Q: What does HSE06 give for a-SiAlON (23.6 at.% Si, 16.4 at.% Al, 36.6 at.% O and 23.4 at.% N) (remark: a learned potential made the glass)?
A: The theoretical E_g including tail states is 4.212 eV.

Q: What does HSE06 give for amorphous Si85Al15 oxide (remark: a learned potential made the glass)?
A: The theoretical E_g including tail states is 6.168 eV.

Q: What does HSE06 give for a-SiLaON (19.2 at.% Si, 17.7 at.% La, 59.3 at.% O and 3.8 at.% N) (remark: a learned potential made the glass)?
A: The theoretical E_g including tail states is 4.949 eV.

Task: estimate the HSE06 result for amorphous Si48Y45Ti7 oxynitride with 15% N (remark: a learned potential made the glass).
Answer: theoretical E_g including tail states 4.166 eV

Q: What does HSE06 give for amorphous aluminum silicon yttrium oxide (Si/(Al+Si+Y) = 0.23, Y/(Al+Si+Y) = 0.05) (remark: a learned potential made the glass)?
A: The theoretical E_g including tail states is 5.395 eV.

Task: estimate the r2SCAN result for a-SiAlSrON (24.3 at.% Si, 10.7 at.% Al, 1.8 at.% Sr, 56.9 at.% O and 6.3 at.% N) (remark: a learned potential made the glass).
Answer: theoretical E_g including tail states 3.904 eV

Task: estimate the HSE06 result for amorphous aluminum yttrium silicon oxide (Y/(Al+Y+Si) = 0.37, Si/(Al+Y+Si) = 0.23) (remark: a learned potential made the glass).
Answer: theoretical E_g including tail states 5.593 eV